Simulation summary

1. CuAl2SiN4 (P-6m2): PET-MAD-S 1.6 (machine-learned potential) min. optical phonon freq. at Γ (imag. as negative) -102.5 cm^-1